According to r²SCAN, Ti2Nb8Rh (No. 12) has an energy above the hull (EAH) of 105 meV/atom, a cohesion energy of 6.10 eV atom⁻¹, a DOS at EF of 1.30 per eV per atom, a bare electronic specific heat coefficient γ of 33.5 mJ/(mol K²) and a mass density of 8.20 g/cm^3.
At the r²SCAN level, PdCu6 (No. 166) shows an energy above the hull (EAH) of 44 meV/atom, a cohesion energy of 3.94 eV atom⁻¹, a DOS at EF of 0.29 per eV per atom, a bare electronic specific heat coefficient γ of 4.83 mJ/(mol K²) and a mass density of 9.61 g/cm^3.
According to PBEsol+DMFT, BaNiLiGa (No. 160) has a linear specific heat coefficient γ of 10.004 mJ/(mol K²).
At the r2SCAN+U level, BeCr2O4 (Pnma) shows a 50 K vibrational entropy of 1.4 J/(mol K), a 100 K vibrational entropy of 9.1 J/(mol K), a 200 K vibrational entropy of 42.0 J/(mol K), a 298 K vibrational entropy of 79.8 J/(mol K), a 600 K vibrational entropy of 175.0 J/(mol K) and a 1000 K vibrational entropy of 257.6 J/(mol K).
According to r²SCAN, Ba4AuN (No. 63) has an energy above the hull (EAH) of 29 meV/atom, a cohesion energy of 3.27 eV atom⁻¹, a DOS at EF of 0.58 per eV per atom, a bare electronic specific heat coefficient γ of 8.22 mJ/(mol K²), a mass density of 5.00 g/cm^3 and a formation energy per atom including spin-orbit coupling of -0.542 eV atom⁻¹.
According to r2SCAN+U, CaV2O4 (No. 20) has a 50 K vibrational entropy of 2.8 J/(mol K), a 100 K vibrational entropy of 17.5 J/(mol K), a 200 K vibrational entropy of 66.5 J/(mol K), a 298 K vibrational entropy of 113.4 J/(mol K), a 600 K vibrational entropy of 218.4 J/(mol K) and a 1000 K vibrational entropy of 303.8 J/(mol K).
At the r²SCAN level, Rb5(HF2)F4·2H2O (No. 56) shows a 50 K vibrational entropy of 86 J/(mol K), a 100 K vibrational entropy of 216 J/(mol K), a 200 K vibrational entropy of 400 J/(mol K), a 298 K vibrational entropy of 522 J/(mol K), a 600 K vibrational entropy of 763 J/(mol K) and a 1000 K vibrational entropy of 959 J/(mol K).
At the PBEsol+DMFT level, TiTlSn (No. 11) shows a linear specific heat coefficient γ of 5.628 mJ/(mol K²).
At the PBEsol+DMFT level, Ti4RhCo (P4/mmm) shows a linear specific heat coefficient γ of 12.486 mJ/(mol K²).
At the r²SCAN level, SrRuZn2Ga (P4/mmm) shows an energy above the hull (EAH) of 10 meV/atom, a cohesion energy of 3.07 eV atom⁻¹, a DOS at EF of 0.32 per eV per atom, a bare electronic specific heat coefficient γ of 3.75 mJ/(mol K²) and a mass density of 5.88 g/cm^3.
At the PBEsol+DMFT level, Sr2NiO3Br (No. 129) (on the lattice of Sr2NiO3Cl) shows a linear specific heat coefficient γ of 29.092 mJ/(mol K²).
At the PBEsol+DMFT level, Ti3VS3Se5 (No. 156) (on the lattice of Mo3VS3Se5) shows a linear specific heat coefficient γ of 15.54 mJ/(mol K²).
At the PBEsol+DMFT level, RhPd3 (Pmmn) shows a linear specific heat coefficient γ of 32.108 mJ/(mol K²).
At the r²SCAN level, ScZrFe2 (No. 123) shows an energy above the hull (EAH) of 203 meV/atom, a cohesion energy of 4.72 eV atom⁻¹, a DOS at EF of 1.13 per eV per atom, a bare electronic specific heat coefficient γ of 10.60 mJ/(mol K²) and a mass density of 6.03 g/cm^3.
At the PBEsol+DMFT level, AuCo2Sn2 (Pmma) (on the lattice of CuCo2Sn2) shows a linear specific heat coefficient γ of 12.745 mJ/(mol K²).
At the r²SCAN level, Y8Te (No. 189) shows an energy above the hull (EAH) of 16 meV/atom, a cohesion energy of 4.25 eV atom⁻¹, a DOS at EF of 0.86 per eV per atom, a bare electronic specific heat coefficient γ of 18.27 mJ/(mol K²), a mass density of 4.82 g/cm^3 and a formation energy per atom including spin-orbit coupling of -0.334 eV atom⁻¹.
According to r2SCAN+U, ScV(PO4)2 (C2/m) has a constant-volume heat capacity at 50 K of 17 J/(mol K), a constant-volume heat capacity at 100 K of 65 J/(mol K), a constant-volume heat capacity at 200 K of 144 J/(mol K), a constant-volume heat capacity at 298 K of 192 J/(mol K), a constant-volume heat capacity at 600 K of 258 J/(mol K) and a constant-volume heat capacity at 1000 K of 282 J/(mol K).
At the PBEsol+DMFT level, Ti5MoMn6 (001) (No. 71) (18.7 Å film) shows a linear specific heat coefficient γ of 48.23 mJ/(mol K²).
According to r²SCAN, InSbO4 (No. 14) has a 50 K vibrational entropy of 6.0 J/(mol K), a 100 K vibrational entropy of 25.2 J/(mol K), a 200 K vibrational entropy of 70.2 J/(mol K), a 298 K vibrational entropy of 109.8 J/(mol K), a 600 K vibrational entropy of 198.0 J/(mol K) and a 1000 K vibrational entropy of 270.6 J/(mol K).
According to PBEsol+DMFT, epsilon-Mn has a linear specific heat coefficient γ of 4.704 mJ/(mol K²). In experiments on Mn (α, I-43m), the Sommerfeld coefficient is 13.8 mJ/(mol K²).
At the r²SCAN level, SrCu5Au7 (No. 44) shows an energy above the hull (EAH) of 26 meV/atom, a cohesion energy of 3.70 eV atom⁻¹, a DOS at EF of 0.26 per eV per atom, a bare electronic specific heat coefficient γ of 7.8 mJ/(mol K²), a mass density of 13.79 g/cm^3 and a formation energy per atom including spin-orbit coupling of -0.222 eV atom⁻¹.
At the r2SCAN+U level, WO2F (No. 15) shows a 50 K vibrational entropy of 6.0 J/(mol K), a 100 K vibrational entropy of 22.0 J/(mol K), a 200 K vibrational entropy of 56.4 J/(mol K), a 298 K vibrational entropy of 84.4 J/(mol K), a 600 K vibrational entropy of 144.4 J/(mol K) and a 1000 K vibrational entropy of 192.8 J/(mol K).
According to r²SCAN, half-Heusler ZrCoSb (F-43m) has a constant-volume heat capacity at 50 K of 14.7 J/(mol K), a constant-volume heat capacity at 100 K of 43.2 J/(mol K), a constant-volume heat capacity at 200 K of 64.2 J/(mol K), a constant-volume heat capacity at 298 K of 69.6 J/(mol K), a constant-volume heat capacity at 600 K of 73.5 J/(mol K) and a constant-volume heat capacity at 1000 K of 74.4 J/(mol K).
According to r²SCAN, La2MnRh3Ge4 (No. 115) has an energy above the hull (EAH) of 4 meV/atom, a cohesion energy of 5.18 eV atom⁻¹, a DOS at EF of 0.49 per eV per atom, a bare electronic specific heat coefficient γ of 11.7 mJ/(mol K²) and a mass density of 8.23 g/cm^3.